{"compound": "Pd2Sc2Se3", "space_group": "R-3m", "method": "r²SCAN", "volume of the unit cell (hexagonal axes, 21 atoms) [Å³]": 413.5}
{"compound": "monoclinic Ag₇PbP₃S₁₂", "space_group": "P2₁/c", "method": "SCAN", "volume of the unit cell [Å³]": 1993, "number of atoms in the cell": 92, "volume per atom [Å³]": 21.66}
{"compound": "In2AlAs3", "space_group": "Cc", "method": "GGA-PBE", "volume of the unit cell [Å³]": 656.3, "number of formula units Z": 4}
{"compound": "cubic InN", "space_group": "Pa3̄", "method": "r²SCAN", "volume of the unit cell [Å³]": 232.0, "number of atoms in the cell": 16}